Simulation summary

crystal; space group; functional; hull distance [meV per atom]; atomisation energy per atom [eV per atom]; DOS(EF) [per eV per atom]; unenhanced Sommerfeld coefficient γ [mJ/(mol K²)]; calculated density [g/cm^3]; ΔHf (incl. SOC) [eV per atom]
Pd9Ta2Mg; P4/mmm, No. 123; r²SCAN; 15; 5.06; 0.20; 5.6; 12.23; -0.517